Calculated properties

Calculations on rhombohedral Sc2NiOs3 (R-3m) with r2SCAN yield a DOS(EF) of 0.49 per eV per atom.

Calculations on monoclinic Ag4Au2Sn3 (C2/m) with r2SCAN yield a DOS(EF) of 0.28 per eV per atom.

Calculations on orthorhombic Sc2HfRh (Cmcm) with r2SCAN yield a DOS(EF) of 0.88 per eV per atom.

Calculations on tetragonal Ba2RhPt4Sb3 (P-4m2) with r2SCAN yield a DOS(EF) of 0.58 per eV per atom.

With r2SCAN, we obtain for monoclinic Cr2Rh6Ir (C2/m) a DOS(EF) of 0.92 per eV per atom.

Calculations on orthorhombic Ba3MgGa (Cmcm) with r2SCAN+rVV10 yield a DOS(EF) of 0.62 per eV per atom.

Calculations on tetragonal LaNi4In6 (I-42m) with r2SCAN yield a DOS(EF) of 0.32 per eV per atom.

With r2SCAN, we obtain for tetragonal Pd6SnSb (P4/mmm) a DOS(EF) of 0.45 per eV per atom.